Task: estimate the r2SCAN meta-GGA result for Co4NiIr3 (C2/m).
Answer: bare plasma frequency ωpl 5.11 eV, √⟨v_F²⟩ 3.83 ×10⁵ m/s, λ × ρ0 8.64 ×10⁻¹⁶ Ω m², smallest intraband plasma frequency 4.70 eV, ωp,max 5.76 eV and figure of merit ρλ along the optimal transport axis 6.88 ×10⁻¹⁶ Ω m²

Task: estimate the r2SCAN meta-GGA result for Ti3Zn3C (Fd-3m).
Answer: mean atomic volume 13.6 Å³/atom

Task: estimate the r2SCAN+U result for FeMg3Si2O8 (Pmc2_1) (T/K = 300).
Answer: lattice thermal conductivity 7.7 W/mK, κL (isotopically pure) 7.7 W/mK, lattice thermal conductivity κL for 100 nm grains 5.3 W/mK, phonon thermal diffusivity Dph 2.8 mm²/s, CV 2.69 MJ/(m³ K) and specific-heat-weighted anharmonic phonon linewidth in percent of frequency 1.4

Task: estimate the GGA-PBEsol result for ordered Ga1.5Al0.5PN (Pm).
Answer: mean atomic volume 15.2 Å³/atom